Crystal  Space group  Method  Result
hexagonal BaS  No. 194  r2SCAN  unit cell volume (4 atoms) 132.9 Å³; volume per atom 33.23 Å³
monoclinic CoCu3  No. 15  MEAM (force field)  unit cell volume 188.1 Å³; number of atoms in the cell 16
HfMoC  P3m1  revPBE  unit cell volume 43.06 Å³; number of atoms in the cell 3
rhombohedral PtGa2SiS6  No. 166  r²SCAN+rVV10  unit cell volume (hexagonal axes, 30 atoms) 585.9 Å³; volume per atom 19.53 Å³